Simulation summary

Calculations on Np4PuS5 (I4/m) with DFT-r2SCAN yield an energy above hull of 1 meV/atom, a cohesive energy of 5.63 eV/atom, a states at Fermi level of 0.70 per eV per atom, an unenhanced Sommerfeld coefficient of 16.6 mJ/(mol K²), a density of 9.95 g/cm³ and a formation energy with spin-orbit coupling of -2.007 eV/atom.
With DFT-r2SCAN, we obtain for NiPd12In3 (P4/mmm) an energy above hull of 45 meV/atom, a cohesive energy of 4.16 eV/atom, a states at Fermi level of 0.77 per eV per atom, an unenhanced Sommerfeld coefficient of 29.1 mJ/(mol K²) and a density of 11.25 g/cm³.